DFT results

1. tetragonal Au4 Ca2 Ge3 Zn1 (P-4m2, No. 115): r2SCAN volume-normalized absorption cross section of a small nanosphere in water (400–700 nm) 22 μm²/μm³, volume-normalized absorption cross section of a small nanosphere in water (700–1350 nm) 6.3 μm²/μm³